First-principles data

We ran HSE06 on MgVSiO4 [Imma] and found that its net magnetic moment is 0.00 μB/formula unit.
We ran PBE on Na7Mn2Sb5 [P21/m] and found that its net magnetic moment is 0.00 μB/formula unit.
When wurtzite AlSb is calculated with r2SCAN+rVV10, the net magnetic moment is 0.00 μB/formula unit.
We ran r²SCAN on Dy5Ru2Bi [I4/mcm] (remark: 4f moments left out) and found that its net magnetic moment is 0.00 μB/formula unit.
When LaCu2O4 [I41/a] is calculated with PBEsol (remark: other calculations of this phase find no net moment), the net magnetic moment is 0.82 μB/formula unit.
When MnB [Cmcm] is calculated with PBEsol, the net magnetic moment is 1.63 μB/formula unit.
When Pt5Al2O4 [R3m] is calculated with r²SCAN, the net magnetic moment is 0.00 μB/formula unit.
When Ni5PdFe2 [I4/mmm] is calculated with HSE06 (remark: another spin order may be lower), the net magnetic moment is 11.76 μB/formula unit.
When BiThO3(IO3) [P21/c] is calculated with r2SCAN+D4, the net magnetic moment is 0.00 μB/formula unit.
When Bi2IrO5 [C2/m] is calculated with r2SCAN+rVV10, the net magnetic moment is 0.00 μB/formula unit.
We ran r²SCAN on CoRhNi2Cu3 [P21/m] (remark: another spin order may be lower) and found that its net magnetic moment is 4.04 μB/formula unit.
We ran HSEsol on chalcopyrite MgSnAs2 and found that its net magnetic moment is 0.00 μB/formula unit.
We ran HSE06 on ZnGaAsS [R3m] and found that its net magnetic moment is 0.00 μB/formula unit.
When VMo2S3Se3 [P3m1] is calculated with optB88-vdW (remark: doubtful; another spin order may be lower), the net magnetic moment is 0.60 μB/formula unit.
When Ti2Nb3Ga3 [P63/mcm] is calculated with r²SCAN, the net magnetic moment is 0.00 μB/formula unit.
We ran r²SCAN on BaP8 [P-1] and found that its net magnetic moment is 0.00 μB/formula unit.
When Li2TlCuCl4 [I-42m] is calculated with r²SCAN, the net magnetic moment is 0.00 μB/formula unit.
We ran HSEsol on CaFe2S4 [I41/amd] and found that its net magnetic moment is 0.00 μB/formula unit.
We ran PBE on CuNi2O3 [Cmmm] (remark: another spin order may be lower) and found that its net magnetic moment is 3.57 μB/formula unit.
When AuCu3-type UIn3 is calculated with TM (remark: not the ground state), the net magnetic moment is 2.70 μB/formula unit.
We ran r²SCAN on V2O2(CO3) [C2/c] and found that its net magnetic moment is 4.0 μB/formula unit.
When K3MgCoBiO6 [C2] is calculated with r²SCAN (remark: another spin order may be lower), the net magnetic moment is 3.0 μB/formula unit.
We ran optB86b-vdW on (NO2)BF4 [P1] and found that its net magnetic moment is 0.00 μB/formula unit.
When CsCrS2 [R-3m] is calculated with HSE06 (remark: other calculations of this phase find no net moment), the net magnetic moment is 3.0 μB/formula unit.
When Co2Pt2Ni3 [I4/mmm] is calculated with PBEsol (remark: another spin order may be lower), the net magnetic moment is 5.86 μB/formula unit.
We ran r2SCAN+rVV10 on Na4BaBi2 [R-3m] and found that its net magnetic moment is 0.00 μB/formula unit.
We ran r2SCAN+rVV10 on KBa6CaBi3Te3 [R3] and found that its net magnetic moment is 0.00 μB/formula unit.
We ran r²SCAN on Zr2InN [P63/mmc] and found that its net magnetic moment is 0.00 μB/formula unit.
When NbOs2Ir [P4/mmm] is calculated with r²SCAN, the net magnetic moment is 0.00 μB/formula unit.
We ran r²SCAN on MgCr7Rh2 [P4/mmm] and found that its net magnetic moment is 0.00 μB/formula unit.
We ran r2SCAN+rVV10 on LaPuH2I4 [P-6m2] and found that its net magnetic moment is 5.00 μB/formula unit.
We ran PBE+U on Ba2CuNi2O5 [Cmmm] and found that its net magnetic moment is 0.00 μB/formula unit.